Calculated properties

When interstitial O in BaGa4O7 [Pmn21] is calculated with r²SCAN with HSE06 band edges (remark: further charges may be stable), the emission width at 300 K (electron capture at charge -1) is 0.76 eV.

We ran r²SCAN+rVV10 with HSE06 band edges on a missing zinc atom in MgZnTe₂ [I4̄2d, tetragonal] (remark: further charges may be stable) and found that its emission width at 300 K (electron capture at charge -1) is 0.34 eV.

We ran r²SCAN with HSE06 band edges on vanadium replacing tin in Mg₂SnGeP₄ [I4̄, tetragonal] and found that its emission width at 300 K (hole capture at charge -1) is 0.23 eV.

We ran r²SCAN+rVV10 with HSE06 band edges on a missing phosphorus atom in AgBiP₂S₆ [P1̄, triclinic] (site 2i at 0.06 0.39 0.93) (remark: further charges may be stable) and found that its emission width at 300 K (electron capture at charge 0) is 0.45 eV.

We ran r²SCAN with HSE06 band edges on O vacancy in Sc11Nb3O24 [P1] (site 1a at 0.47 0.15 0.01) (remark: further charges may be stable) and found that its emission width at 300 K (hole capture at charge +1) is 0.66 eV.

When a zinc self-interstitial in wurtzite ZnS [P6₃mc, hexagonal] is calculated with r²SCAN with HSE06 band edges (remark: further charges may be stable), the emission width at 300 K (hole capture at charge +1) is 0.42 eV.

When fluorine replacing oxygen in Ta₉VO₂₅ [I4̄, tetragonal] (site 8g at 0.18 0.78 0.01) is calculated with r²SCAN with HSE06 band edges (remark: further charges may be stable), the emission width at 300 K (hole capture at charge 0) is 0.71 eV.

We ran r²SCAN with HSE06 band edges on Li on Sr's site in Sr2ScTaO6 [P21/c] and found that its emission width at 300 K (electron capture at charge 0) is 0.68 eV.

When thulium replacing aluminum in B1 AlN is calculated with r²SCAN with HSE06 band edges, the emission width at 300 K (hole capture at charge -1) is 0.64 eV.

We ran r²SCAN+rVV10 with HSE06 band edges on Cl on S's site in GaS [R-3m] and found that its emission width at 300 K (hole capture at charge -1) is 0.45 eV.

When Te vacancy in Mg4TeSe3 [R3m] is calculated with r²SCAN+rVV10 with HSE06 band edges, the emission width at 300 K (electron capture at charge +1) is 0.51 eV.

We ran r²SCAN with HSE06 band edges on Cl on O's site in wolframite-type GaTaO4 [P2/c] (site 4g at 0.23 0.11 0.92) and found that its emission width at 300 K (hole capture at charge 0) is 0.70 eV.

When zinc replacing scandium in Sc₂(CN₂)₃ [R3̄c, rhombohedral] is calculated with r²SCAN with HSE06 band edges (remark: further charges may be stable), the emission width at 300 K (electron capture at charge 0) is 0.56 eV.

We ran r²SCAN+rVV10 with HSE06 band edges on a missing sulfur atom in K₅AgO₂S [P4/mmm, tetragonal] (remark: further charges may be stable) and found that its emission width at 300 K (electron capture at charge +2) is 0.43 eV.

When tungsten replacing niobium in Li₈TaNb₇O₂₄ [R3, rhombohedral] (site 9b at 0.17 0.83 0.11) is calculated with HSE06, the emission width at 300 K (hole capture at charge 0) is 0.70 eV.

We ran r²SCAN with HSE06 band edges on a missing calcium atom in cuspidine (Ca₄Si₂O₇F₂) (site 4e at 0.33 0.14 0.92) (remark: further charges may be stable) and found that its emission width at 300 K (electron capture at charge -1) is 0.80 eV.

We ran r²SCAN with HSE06 band edges on bromine replacing selenium in GeIrSe [P2₁, monoclinic] (site 2a at 0.34 0.26 0.94) and found that its emission width at 300 K (hole capture at charge 0) is 0.24 eV.

We ran r²SCAN with HSE06 band edges on a missing niobium atom in CuNb₃O₈ [P2₁/c, monoclinic] (site 4e at 0.25 0.75 0.42) (remark: further charges may be stable) and found that its emission width at 300 K (hole capture at charge -5) is 0.27 eV.

When aluminum replacing germanium in olivine-type Mg₂GeS₄ is calculated with r²SCAN with HSE06 band edges, the emission width at 300 K (electron capture at charge 0) is 0.45 eV.

We ran r²SCAN with HSE06 band edges on a missing indium atom in Sc₄In₂O₉ [P3̄c1, trigonal] and found that its emission width at 300 K (electron capture at charge -2) is 0.72 eV.

When Zn vacancy in Zn3BeSe4 [I-42m] (site 2a at 0 0 0) is calculated with r²SCAN with HSE06 band edges, the emission width at 300 K (electron capture at charge -1) is 0.34 eV.

We ran r²SCAN+rVV10 with HSE06 band edges on phosphorus replacing silicon in GeSiS₃ [P2₁/c, monoclinic] and found that its emission width at 300 K (electron capture at charge 0) is 0.58 eV.

We ran r²SCAN with HSE06 band edges on a nitrogen self-interstitial in GaAl₃N₄ [Pm, monoclinic] and found that its emission width at 300 K (electron capture at charge 0) is 0.70 eV.

When arsenic replacing germanium in Ge₂SiS₄ [P2₁/c, monoclinic] (site 4e at 0.03 0.17 0.28) is calculated with r²SCAN+rVV10 with HSE06 band edges (remark: further charges may be stable), the emission width at 300 K (hole capture at charge -1) is 0.47 eV.

When Ni on Ge's site in Na4GeO4 [P-1] is calculated with r²SCAN with HSE06 band edges, the emission width at 300 K (hole capture at charge -1) is 0.57 eV.

We ran r²SCAN with HSE06 band edges on N on O's site in ScNbO4 [Pnc2] (site 4c at 0.34 0.74 0.57) (remark: further charges may be stable) and found that its emission width at 300 K (electron capture at charge 0) is 0.66 eV.

When an oxygen self-interstitial in monoclinic AlNbO₄ is calculated with r²SCAN with HSE06 band edges (remark: further charges may be stable), the emission width at 300 K (hole capture at charge -2) is 0.69 eV.

When a missing oxygen atom in Sr₂ZnO₃ [Pnma, orthorhombic] (site 4c at 0.17 0.25 0.77) is calculated with r²SCAN with HSE06 band edges (remark: further charges may be stable), the emission width at 300 K (hole capture at charge +1) is 0.62 eV.

When a silicon-on-aluminum antisite defect in AgAlSiSe₄ [I4̄, tetragonal] is calculated with r²SCAN+rVV10 with HSE06 band edges (remark: further charges may be stable), the emission width at 300 K (hole capture at charge -1) is 0.41 eV.

When fluorine replacing selenium in Be₂TeSe [I4̄2d, tetragonal] is calculated with r²SCAN with HSE06 band edges, the emission width at 300 K (hole capture at charge 0) is 0.51 eV.

We ran r²SCAN with HSE06 band edges on tin replacing bismuth in Bi₇Ta₃O₁₈ [P1, triclinic] (site 1a at 0.9 0.7 0.41) and found that its emission width at 300 K (electron capture at charge 0) is 0.60 eV.

When Zr on Y's site in X2-Y2SiO5 [C2/c] (site 8f at 0.14 0.12 0.84) is calculated with HSE06, the emission width at 300 K (hole capture at charge 0) is 0.75 eV.